Calculated properties

1. Cs2Pa3OsO12 (space group R-3m): HSE06 hybrid DFT theoretical band gap 1.09 eV
2. cubic YCuZnIn (space group F-43m, cubic): r2SCAN meta-GGA theoretical band gap 0.00 eV
3. pyrite ferrous disulfide (space group Pa-3, cubic): r2SCANh theoretical band gap 2.15 eV
4. trigonal Mg2Sb4SiI8 (space group P3m1, trigonal): HSE06 hybrid DFT theoretical band gap 1.35 eV
5. monoclinic HfSn2S5Se (space group Cm, monoclinic), under uniaxial strain of -4.5% in the [001] direction, other dimensions fixed: rVV10 theoretical band gap 0.33 eV
6. triclinic CaFe4(PO4)4 (space group P1, triclinic): HSE06 hybrid DFT theoretical band gap 1.84 eV
7. Ba3V2Se3S4 (space group P63): HSE06 hybrid DFT theoretical band gap 1.67 eV
8. marcasite-type FeSe2 (space group Pnnm): r2SCAN0 theoretical band gap 3.00 eV; vs experimental value: band gap 0.9 eV